Simulation summary

Li2ZnSe2 in P3m1 | r2SCAN+rVV10 | energy above the convex hull: 35 meV/atom | cohesive energy per atom: 3.21 eV/atom | volumetric mass density: 4.20 g/cc
TcHg2BaF8 in P-1, triclinic | r2SCAN | energy above the convex hull: 87 meV/atom | cohesive energy per atom: 3.87 eV/atom | volumetric mass density: 5.68 g/cc | ΔEf with SOC: -2.509 eV/atom
Fe2Ba2As4O11 in I4/mcm, tetragonal | r2SCAN+U | energy above the convex hull: 0.0 meV/atom | volumetric mass density: 4.67 g/cc
OsYBaO6 in P312, trigonal | r2SCAN | energy above the convex hull: 89 meV/atom | cohesive energy per atom: 5.80 eV/atom | volumetric mass density: 5.71 g/cc | ΔEf with SOC: -2.320 eV/atom
NpScLi2F8 in C2, monoclinic | r2SCAN | energy above the convex hull: 40 meV/atom | cohesive energy per atom: 5.39 eV/atom | volumetric mass density: 5.21 g/cc | ΔEf with SOC: -3.809 eV/atom
TaBiCaO5 in Pbca, orthorhombic | r2SCAN | energy above the convex hull: 30 meV/atom | cohesive energy per atom: 5.99 eV/atom | volumetric mass density: 7.38 g/cc | ΔEf with SOC: -2.611 eV/atom
HgCeLi2Se4 in P2/m, monoclinic | r2SCAN | energy above the convex hull: 85 meV/atom | cohesive energy per atom: 3.45 eV/atom | volumetric mass density: 5.99 g/cc | ΔEf with SOC: -1.240 eV/atom
Na3MnV3S8 in R-3m | r2SCAN | energy above the convex hull: 0.0 meV/atom | cohesive energy per atom: 4.17 eV/atom | volumetric mass density: 3.11 g/cc
AcPb2NaSe4 in I4/mmm, tetragonal | r2SCAN+rVV10 | energy above the convex hull: 0.0 meV/atom | cohesive energy per atom: 4.09 eV/atom | volumetric mass density: 6.94 g/cc | ΔEf with SOC: -1.286 eV/atom
KCrS2O8 in P-3, trigonal | r2SCAN+U | energy above the convex hull: 0.0 meV/atom | volumetric mass density: 2.97 g/cc
Np2CsO7 in Pm, monoclinic | r2SCAN+U | energy above the convex hull: 55 meV/atom | volumetric mass density: 6.84 g/cc
AuRbF6 in R-3, rhombohedral | r2SCAN | energy above the convex hull: 0.0 meV/atom | cohesive energy per atom: 2.89 eV/atom | volumetric mass density: 5.19 g/cc | ΔEf with SOC: -1.741 eV/atom